crystal, symmetry, system, expt., functional, result
Hf2S, P63/mmc, -, -, r²SCAN, formation energy -1.2 eV per atom
Cd1 Se2 Zn1(110) surface, #31, "top layer Cd1 Se2 Zn1, then Cd1 Se2 Zn1", -, r2SCAN+rVV10, surface energy 0.4 J/m²
C1 Co2 Cr1 Zn1, #123, -, -, r²SCAN, "electrons per atom (filled shells, C 2p) 3.5; band centre from the Fermi level (filled shells, C 2p) -5.52 eV"
Cl1 Pr1 Te1, #129, -, -, r2SCAN+rVV10, rms displacement along one axis at 298 K (Pr) 0.087 Å; rms displacement along one axis at 298 K (Te) 0.090 Å; rms displacement along one axis at 298 K (Cl) 0.096 Å
Ca1 Mg30 O32 Ti1, #123, -, -, r2SCAN+U, formation energy -3.0 eV per atom
Fe1 Mn1 Si4, #123, -, -, r2SCAN + SOC, magnetic anisotropy constant -0.29 MJ/m³; magnetic anisotropy energy -0.13 meV per magnetic atom; spin magnetisation 0.14 T
F1 Se1 Y1, #12, -, -, HSE06+D3(BJ), theoretical band gap 3.4 eV
Mo1 Ni4 Pd1, #216, -, -, r²SCAN, site moments (Ni) 0.31 μB
Ca1 O4 Te1, #60, -, -, r2SCAN + SOC, valence spin splitting 0.00 meV; valence spin splitting coefficient α 0.00 eV Å; conduction spin splitting 0.00 meV; conduction spin splitting coefficient α 0.00 eV Å
tetragonal GeP, I4mm, -, -, LDA, density of states within about 0.2 eV of the Fermi level 0.211 states/eV per atom; mean Fermi velocity 14.56 10⁵ m/s
KSbO3-type Bi3Ru3O11, -, -, "density 8.8 g/cm³ (Bi3GaSb2O11 type, directly measured, not X-ray density)", r²SCAN, density 9.10 g/cm³; energy above competing phases -7 meV/atom; cohesive energy 4.59 eV/atom; states at Fermi level 0.21 per eV per atom
Sr2PbTe3, Immm, -, -, HSE06, theoretical band gap 2.2 eV